Calculated properties

r²SCAN+rVV10 with HSE06 band edges predicts that a TmMg(100)/SrO(100) Schottky contact, fit 2 (remark: this method failed a lab check: a barrier's change between two metals on one substrate; 4f levels left out) has a Schottky barrier to the conduction band of 0.327 eV and a Schottky barrier to the valence band of 4.45 eV.
r²SCAN+rVV10 predicts that Li2In2TeSe3 [C2] has an E_hull of 6 meV per atom, an atomisation energy per atom of 3.34 eV per atom, a crystal density of 4.60 g cm⁻³ and a spin-orbit-corrected formation energy per atom of -0.949 eV per atom.
r²SCAN+rVV10 predicts that GeSb4Se4 [P-3m1] has a partial DOS of Ge 4s states at EF per eV and Ge atom of 0.001, a partial DOS of Ge 4p states at EF per eV and Ge atom of 0.021, a partial DOS of Sb 5s states at EF per eV and Sb atom of 0.002, a partial DOS of Sb 5p states at EF per eV and Sb atom of 0.016 and a partial DOS of Se 4p states at EF per eV and Se atom of 0.005.
r²SCAN predicts that Sr3Ga3N5 [P-1] (at 600 K) has a κph ∥ a of 2.0 W/m-K, a lattice contribution to the b-axis thermal conductivity of 1.9 W/m-K and a κL along c of 2.2 W/m-K.
optB88-vdW predicts that a neutral Sc-on-Mg antisite in MgSc2Ru4Al [P4/mmm] (32-atom cell, from the pure elements) (remark: doubtful: it includes the strain energy of another functional's geometry) has an energy of formation of -1.48 eV.
PBEsol gives the Y6PdCu5 (010) surface [Cmmm] (21.8 Å film) a workfunction of 3.24 eV.
r²SCAN+rVV10 predicts that ThSiTe [I4/mmm] has a nearest-neighbour Si–Si distance of 2.94 Å, a nearest-neighbour Th–Si distance of 3.05 Å and a nearest-neighbour Th–Te distance of 3.20 Å.
r²SCAN+rVV10 predicts that Fe2TaTe3 [P21/m] has an electric field gradient Vzz at Ta of -17.2 ×10²¹ V/m², an asymmetry parameter η of the Ta EFG tensor of 0.01, a modulus of the tantalum nuclear quadrupole coupling e²Qq/h of 1320 MHz and a max. NQR freq. (Ta) of 283 MHz.
When unstrained SiC (3C, F-43m) is measured, the smallest direct gap is 6.0 eV (298 K). HSE06 gives silicon carbide [Imm2] (+1.6% biaxial strain in the (100) plane) a theoretical Eg (direct) of 2.639 eV.
r²SCAN gives Cu substituting for Ge in Cd2GeAs4 [Pnma] (1 in 4) an a-axis lattice constant of 7.284 Å, a lattice parameter b of 7.466 Å, a unit-cell parameter c of 12.64 Å, a ⟨dNN⟩ (dopant site, 4-fold coordination) of 2.385 Å and a ΔV/V (per-atom volumes) of -1.009 %.
r²SCAN gives CaCu4Al2 [I4/mmm] a nearest-neighbour Cu–Cu distance of 2.43 Å, a nearest-neighbour Al–Al distance of 2.58 Å and a nearest-neighbour Ca–Cu distance of 2.78 Å.
r²SCAN predicts that Sc3Mg6Ag [P2_1/m] has a μ0M of 0.048 T and a spin polarisation at the Fermi level of 17 %.
r²SCAN gives Ti2NbGa2 [P4/mbm] a cell volume per atom of 16.4 Å3/atom.
HSE06 gives the Si–S complex (Si(B)–S(N)) in boron nitride [F-43m] a (2+/+) defect level above the top of the valence band of 4.23 eV, a (2+/+) defect level below the bottom of the conduction band of 1.57 eV, a (+/0) defect level above the top of the valence band of 4.67 eV and a (+/0) defect level below the bottom of the conduction band of 1.12 eV.
r²SCAN predicts that Mn2Co [Imma] has a cell volume per atom of 12.6 Å3/atom.
r²SCAN+U predicts that LiFeAsO4 [Pc] has a crystal density of 3.58 g cm⁻³ and an energy above the lowest-energy combination of other phases of 46 meV per atom.
r²SCAN gives Ca2Au3P [Pmm2] a reflectivity at 450 nm of 41 %, a reflectivity at 550 nm of 35 %, a reflectivity at 633 nm of 37 % and a reflectivity at 650 nm of 39 %.
r²SCAN gives ScMgPd14 [P4/mmm] an optical dielectric constant (real part, 633 nm) of -9.7 and an imaginary permittivity ε″ at 633 nm of 20.
r²SCAN gives Sr2AuN [R-3m] (remark: without LO-TO splitting) an ω_max(Γ) of 365 cm⁻¹.
r²SCAN gives Sc4Ni2CuZn [R-3m] an asymmetry parameter η of the Zn EFG tensor of 0.00, a modulus of the zinc nuclear quadrupole coupling e²Qq/h of 1.60 MHz and a max. NQR freq. (Zn) of 0.479 MHz.
r²SCAN gives Hf2V4Si3C3 [C2/c] a nearest-neighbour V–C distance of 2.00 Å, a nearest-neighbour Hf–C distance of 2.26 Å and a nearest-neighbour V–Si distance of 2.58 Å.
r²SCAN gives YMgAg4 [C2/m] a D(EF) of 0.42 per eV per atom.
PBEsol predicts that BaSr2SnO [P4/mmm] has a cell volume per atom of 28.2 Å3/atom.
r²SCAN predicts that a neutral missing Rh atom (v(Rh)) in NdRhIn5 [P4/mmm] (Rh-rich) has an energy of formation of 2.10 eV.